r2SCAN with hybrid band edges predicts that amorphous Hf0.7Ta0.3O1.31N0.56 on monolayer MoS2 (remark: a learned potential made the glass; this method failed its lab check) has a conduction band offset (Hf0.7Ta0.3O1.31N0.56 relative to MoS2) of 1.289 eV and a valence band offset (barrier for holes) of 0.604 eV.
r2SCAN with HSE06 band edges predicts that IrSi on BeTe(001) (remark: this method failed a lab check: a barrier's change between two contacts on one III–V crystal; this method failed a lab check: a barrier's change between two nitrides or other such compounds on Si or Ge) has a Schottky barrier height for electrons of 2.01 eV and a Schottky barrier height for holes of 0.40 eV.
r2SCAN+rVV10 with HSE06 band edges predicts that P4/mmm PdHg(101) on I41/a SrZnF4(101) (remark: this method failed a lab check: a barrier's change between two metals on one substrate) has a Schottky barrier height for electrons of 3.01 eV and a Schottky barrier height for holes of 4.65 eV.
r2SCAN with HSE06 band edges predicts that Zr2Ag/c-BN(001) (remark: this method failed its lab check) has a Schottky barrier height for electrons of 2.91 eV and a Schottky barrier height for holes of 2.87 eV.
r2SCAN+rVV10 with HSE06 band edges gives monolayer MoS2 on PdTe2 (remark: this method failed a lab check: a barrier's change between two contacts, against spectra) a Schottky barrier height for electrons of 0.659 eV and a Schottky barrier height for holes of 1.419 eV.
r2SCAN+rVV10 with HSE06 band edges predicts that the LaRu2(111) [Fd-3m]/AlPO4(0001) [P3_121] contact (remark: this method failed a lab check: a barrier's change between two metals on one substrate) has a Schottky barrier height for electrons of 2.58 eV and a Schottky barrier height for holes of 5.26 eV.
r2SCAN+rVV10 with HSE06 band edges predicts that the Cr3C2(001) [Pnma]/Al2O3(100) [C2/m] contact (remark: this method failed a lab check: a barrier's change between two metals on one substrate) has a Schottky barrier height for electrons of 2.14 eV and a Schottky barrier height for holes of 4.50 eV.
r2SCAN with hybrid band edges gives the a-Al0.5B0.5O0.33N0.78/Si interface (remark: a learned potential made the glass; this method failed its lab check) a conduction band offset (Al0.5B0.5O0.33N0.78 relative to Si) of 2.005 eV and a valence band offset (barrier for holes) of 2.148 eV.
r2SCAN+rVV10 with HSE06 band edges predicts that the Er(0001) [P6_3/mmc]/GaSb(110) [F-43m] contact (remark: this method failed a lab check: a barrier's change between two metals on one substrate; 4f levels left out) has a Schottky barrier height for electrons of 0.35 eV and a Schottky barrier height for holes of 0.26 eV.
Experimentally, Ga on Si has a Schottky barrier for electrons of 0.72 eV (C-V). r2SCAN with HSE06 band edges gives Ga/Si(110) a Schottky barrier height for electrons of 0.736 eV and a Schottky barrier height for holes of 0.383 eV.